DFT results

## wolframite-type InVO4 (P2/c), electrons
HSE06 + SOC results
Seebeck coefficient at 600 K (doping 1e+18 per cm³): -733 μV/K
Seebeck coefficient at 600 K (doping 1e+19 per cm³): -535 μV/K
Seebeck coefficient at 600 K (doping 1e+20 per cm³): -338 μV/K
Seebeck coefficient at 600 K (doping 1e+21 per cm³): -152 μV/K

## Ti2InSi (#123)
PBEsol results
lowest optical phonon at the zone centre (negative if imaginary): 114.2 cm⁻¹
resistivity from phonons at 300 K (in the basal plane): 22.51 μΩ cm
resistivity from phonons at 300 K (along c): 47.01 μΩ cm
electron-phonon coupling constant λ: 0.339
electrons' mean free path at 300 K: 6.120 nm